Simulation summary

CsLiLa2O4 (Cmcm)
functional: r²SCAN
conventional cell volume (32 atoms): 569.0 Å³

cubic CaF2
functional: HSE06
conventional cell volume: 163.5 Å³
number of atoms in the cell: 12

tetragonal In2CN (P4/mmm)
functional: PET-MAD-S 1.6 (machine-learned potential)
conventional cell volume: 52.48 Å³
number of atoms in the cell: 4

tetragonal AuOs2Sc3 (P4/mmm)
functional: PBEsol
conventional cell volume (6 atoms): 101.2 Å³